DFT results

- BeCd4SeS4 (space group P1): r²SCAN conventional cell volume 233.5 Å³, number of formula units Z 1